{"compound": "Ba₂PbF₆", "space_group": "Immm", "system": "(010) biaxial strain, ε = +1.6%", "method": "HSE06", "longest distance from Pb to its first shell of neighbours [Å]": 2.638, "strain normal to the (010) plane [%]": -1.395}
{"compound": "Pb₄STe₃", "space_group": "C2/m", "system": "-1.5% uniaxial strain parallel to [010]", "method": "r²SCAN", "longest distance from Pb to its first shell of neighbours [Å]": 3.263, "mean transverse strain [%]": 0.479}